First-principles data

r2SCAN meta-GGA gives YCu4Al [F-43m] a conventional cell volume (24 atoms) of 352.3 Å³.